Simulation summary

a-Zr<sub>0.55</sub>Ta<sub>0.31</sub>Nb<sub>0.07</sub>Ti<sub>0.07</sub>O<sub>2.19</sub> by r2SCAN with HSE06's shift (remark: a learned potential made the glass) → computed E<sub>Tauc</sub> 4.501 eV, optical constant n at 633 nm 2.173
amorphous Si40Al38B22 oxynitride with 17% N by r2SCAN with HSE06's shift (remark: a learned potential made the glass) → computed E<sub>Tauc</sub> 5.834 eV, optical constant n at 633 nm 1.624
a-Hf<sub>0.6</sub>Zr<sub>0.18</sub>Si<sub>0.13</sub>Y<sub>0.09</sub>O<sub>1.96</sub> by r2SCAN with HSE06's shift (remark: a learned potential made the glass) → computed E<sub>Tauc</sub> 5.526 eV, optical constant n at 633 nm 2.014
amorphous Zr65Hf35 oxide by r2SCAN with HSE06's shift (remark: a learned potential made the glass) → computed E<sub>Tauc</sub> 5.103 eV, optical constant n at 633 nm 2.165